Simulation summary

Task: estimate the r2SCAN result for Nb2O5 (C2/m) (+1.6% uniaxial strain along [100]) (remark: doubtful: two programs disagree under PBEsol).
Answer: lattice parameter c 5.612 Å

In experiments on unstrained BaCrO4 (orthorhombic, Pnma), the density is 4.5 g/cm³ (298 K).
Q: What does r2SCAN give for BaCrO4 (I41/a) (-1.5% uniaxial strain along [100])?
A: The lattice parameter c is 13.26 Å, the theoretical density is 4.470 g/cm3, the nearest-neighbor distance averaged over all atoms is 1.839 Å, the minimum distance from Cr to its nearest neighbors is 1.655 Å, the longest Cr bond length in the first coordination shell is 1.658 Å and the mean transverse normal strain is 0.655 %.